Computed values

We ran r2SCAN on Ga2Zn2Pt2Sc (R-3m) and found that its bulk modulus is 134 GPa.
We ran r2SCAN on Rb2HfO2F2 (I4/mmm) and found that its bulk modulus is 65 GPa.
We ran PET-OMat-S (machine-learned potential) on La4AsS3 (R-3m) and found that its bulk modulus is 75 GPa.
We ran r2SCAN on Ca2PtHgAs2 (Pmmn) and found that its bulk modulus is 56 GPa.
When MnVHf (Imma) is calculated with r2SCAN, the bulk modulus is 114 GPa.
We ran vdW-DF2 on BaV2O6·H2O (P212121) and found that its bulk modulus is 33 GPa.
We ran PBEsol on Re2NbTa3 (P4/mmm) and found that its bulk modulus is 260 GPa.
When Cu2CdGeTe3S (Cm) is calculated with r2SCAN+rVV10, the bulk modulus is 59 GPa.